Computed values

1. SrGaAsO (space group P63mc), wavelength: 589: HSE06 with independent particles, at 589 nm HSE06 refractive index at 589 nm (for photon energies below the direct gap) 2.91, birefringence Δn at 589 nm from the HSE06 band structure (for a photon energy below the direct gap) 0.881
2. ThSi2-type YSi2, -1.5% biaxial strain in the (110) plane: hybrid DFT (HSE06) (remark: without LO-TO splitting) top zone-centre optical mode 459 cm⁻¹
3. LaYNiCu (space group Amm2): DFT (r2SCAN) average La Bader charge 1.14 e, average Y Bader charge 1.48 e, average Ni Bader charge -1.36 e, average Cu Bader charge -1.26 e
4. YB5O9 (space group P21/c): DFT (r2SCAN) average volume per atom 9.2 A^3/atom
5. Ag2ZnTiS3Te (space group Cm): DFT-PBEsol incompressibility 58 GPa
6. a-Si0.52Al0.48O0.7N0.7: DFT (r2SCAN) (remark: a learned potential made the glass) static relative permittivity εr 9.09
7. NbPdAu (space group I4mm): DFT (r2SCAN) small-sphere absorption in water over the 400–700 nm range 17 μm²/μm³, small-sphere absorption in water over the 700–1350 nm range 3.5 μm²/μm³
8. Ag3Ga5 (space group Imm2): DFT (r2SCAN) small-sphere absorption in water over the 400–700 nm range 7.5 μm²/μm³, small-sphere absorption in water over the 700–1350 nm range 1.7 μm²/μm³
9. TiNbPdZn (space group P4mm): vdW-DF-cx (remark: doubtful: it includes the strain energy of another functional's geometry) ΔEf -0.30 eV per atom
10. Mg3FeAl9Si5 (space group P-62m): DFT (r2SCAN) optical dielectric constant (real part, 633 nm) 17, optical dielectric constant (imaginary part, 633 nm) 27
11. hexagonal WS2 (0001)/rhombohedral Ba2PCl (0001) heterostructure: r²SCAN+rVV10 with HSE06 band edges valence-band edge of WS2 above that of Ba2PCl -0.66 eV, conduction-band edge of WS2 above that of Ba2PCl -0.97 eV
12. Ag2HgSnTe4 (space group I-42m): Boltzmann equation in r²SCAN+rVV10 r2SCAN BTE coherent share of κ_lat at room temperature 11.73 %, mean phonon Γ/ω at room temperature (r2SCAN BTE) 6.33 %
13. LaZr2F11 (space group Ibam), (100)-oriented surface, terminated by 2 F, with ZrF beneath: DFT (r2SCAN) outward shift δz of outer F atoms with respect to mid-slab 0.07 angstrom
14. Sr2ScO3 (space group Immm): r²SCANh ρ 4.65 g/cm3, energy above the lowest-energy combination of other phases 96 meV atom⁻¹
15. InAlSeS2 (space group P61), temperature: 300: DFT (r2SCAN) c-axis lattice thermal conductivity at room temperature from the Boltzmann transport equation with r2SCAN 3.58 W/m-K
16. YCoSi (space group P63/mmc): DFT (r2SCAN) max. atomic moment 0.34 Bohr magnetons, spontaneous magnetization 0.00 T, absolute DOS spin polarization at EF 0.00 %, ferromagnetic stabilization energy relative to the lowest competing magnetic order -6 meV per magnetic atom
17. Y3Au2Zn2Si4 (space group Immm): DFT (r2SCAN) g(EF) 0.32 per eV per atom
18. Ni6Pt5Ge (space group Immm): DFT (r2SCAN) Ni 3d PDOS at EF (states/eV/Ni atom) 1.51, Pt 5d PDOS at EF (states/eV/Pt atom) 0.62, Ge 4s PDOS at EF (states/eV/Ge atom) 0.071, Ge 4p PDOS at EF (states/eV/Ge atom) 0.26
19. Y2GeBr2 (space group R-3m): r²SCAN+rVV10 overall nucleus-to-nucleus thickness of the 2D sheet 6.69 angstrom, relaxation strain of the exfoliated layer 0.0 %, center-to-center distance between adjacent layers in the bulk 9.77 angstrom, shortest interlayer contact distance d_min 3.90 angstrom
20. YBiSiO5 (space group Pbca): DFT (r2SCAN) incompressibility 119 GPa
21. In4Al4P5Sb3 (space group Pm), neutral P antisite on the Sb site (P_Sb) (next to 1 Al and 3 In), 64-atom cell, from the pure elements: hybrid DFT (HSE06) (remark: doubtful: it includes the strain energy of another functional's geometry) defect formation enthalpy ΔHf -0.58 eV
22. Cs2RbCo(CN)6 (space group P21/c), (10-1)-oriented surface, terminated by N (out of CN2), with CN (out of CN2) and N beneath, from the bulk band edges: DFT (r2SCAN) CBM depth below vacuum 2.69 eV
23. Ca8Ga2Al (space group C2/m): r²SCAN+rVV10 incompressibility 28 GPa
24. ScCr6Si6 (space group P6/mmm): DFT (r2SCAN) nearest-neighbour spacing d(Si–Si) 2.42 angstrom, first-neighbor distance r(Cr–Si) 2.45 angstrom, first-neighbor distance r(Sc–Si) 2.80 angstrom
25. Rb3SeF7 (space group P4/mbm): DFT (r2SCAN) incompressibility 28 GPa
26. Cs2LiNp2S6 (space group C2/m): r²SCAN+rVV10 convex hull distance ΔE_hull 71 meV atom⁻¹, cohesive energy of the solid 4.49 eV per atom, ρ 4.71 g/cm3
27. Co2Pt2NiRh2 (space group Pm): DFT (r2SCAN) magnetization M 0.95 μB per atom
28. F-43m ZnS(111)B on Fm-3m CaF2(111), fit 4: r²SCAN+rVV10 with HSE06 band edges valence-band edge of ZnS above that of CaF2 3.23 eV, conduction-band edge of ZnS above that of CaF2 -2.85 eV
29. LaCm3O4Cl4 (space group Amm2): DFT (r2SCAN) EFG tensor eigenvalue Vzz for La 3.12 ×10²¹ V/m², EFG asymmetry (La) 0.09, La quadrupolar coupling constant CQ (absolute value) 15.5 MHz, highest NQR transition frequency for La 3.32 MHz
30. Ba2GeS3F2 (space group Pnma): DFT (r2SCAN) one-dimensional rms displacement of Ba atoms at 0 K 0.038 angstrom, one-dimensional rms displacement of Ge atoms at 0 K 0.042 angstrom, one-dimensional rms displacement of S atoms at 0 K 0.056 angstrom, one-dimensional rms displacement of F atoms at 0 K 0.066 angstrom
31. Fe6CoPt5 (space group Immm): r²SCAN with spin–orbit coupling magnetocrystalline anisotropy K 5.52 MJ/m³, magnetic anisotropy energy (MAE) 0.80 meV per magnetic atom, magnetocrystalline anisotropy field μ₀H_A 8.6 T, magnetic hardness parameter 1.63, theoretical maximum energy product 518 kJ/m³, spin contribution to the magnetization 1.61 T
32. Li2CeP2 (space group P-3m1), at 600 K: DFT (r2SCAN) lattice contribution to the thermal conductivity along a within one grain of size 100 nm 3.6 W/m-K, b-axis lattice thermal conductivity of a single 100 nm grain 3.6 W/m-K, κL along c in a single 100 nm grain 1.6 W/m-K